Crystal; Space group; Method; Result; experimental value
tetragonal Cu2La2CaO7; I4/mmm; DFT (r2SCAN); "energy above the ground-state hull 70 meV atom⁻¹; cohesion energy 5.49 eV/atom; mass density 6.30 g/cm^3"; -
orthorhombic osmium(VI) fluoride; -; r2SCAN+rVV10; "energy above the ground-state hull 0.0 meV atom⁻¹; cohesion energy 3.90 eV/atom; mass density 5.48 g/cm^3; formation energy with SOC -1.923 eV/atom; cohesive energy with SOC 3.86 eV/atom"; density = 5.1 g/cm³ (orthorhombic)
MnGaIrO6; C2/c; r2SCAN+U; "energy above the ground-state hull 135 meV atom⁻¹; mass density 7.39 g/cm^3; formation energy with SOC -1.452 eV/atom"; -
triclinic C14H12BNO8; P-1; r2SCAN+rVV10; "energy above the ground-state hull 191 meV atom⁻¹; cohesion energy 5.29 eV/atom; mass density 1.63 g/cm^3"; -